{"compound": "Au3In2Bi2", "space_group": "C2/m", "method": "r²SCAN+rVV10", "calculated band gap in the presence of spin-orbit coupling [eV]": 0.00}
{"compound": "Rh3Bi2Te2", "space_group": "C2/m, No. 12", "method": "r²SCAN+rVV10", "calculated band gap in the presence of spin-orbit coupling [eV]": 0.00}